Simulation summary

- Y2TiTaSi2 (space group P-4m2): r²SCAN E_f -0.7 eV per atom